First-principles data

Calculations on ordered Hf<sub>1.5</sub>Ti<sub>0.5</sub>Pt<sub>3</sub> (Amm2) (+1% equibiaxial strain in (001)) with WC yield a theoretical band gap of 0.0 eV.
Calculations on Y<sub>5</sub>Cu<sub>2</sub>Te<sub>2</sub> (Cmce) with r²SCAN+rVV10 yield an Y 4d contribution to N(E<sub>F</sub>) in states per eV per Y atom of 0.90, a Cu 3d contribution to N(E<sub>F</sub>) in states per eV per Cu atom of 0.057, a Te 5s contribution to N(E<sub>F</sub>) in states per eV per Te atom of 0.012 and a Te 5p contribution to N(E<sub>F</sub>) in states per eV per Te atom of 0.071.